Simulation summary

Formula; Symmetry; Case; Theory; Work function Φ [eV]
orthorhombic Cu2SiTe3(011) surface; Imm2, No. 44; terminated by Cu over Te and Cu; r²SCAN+rVV10; 3.82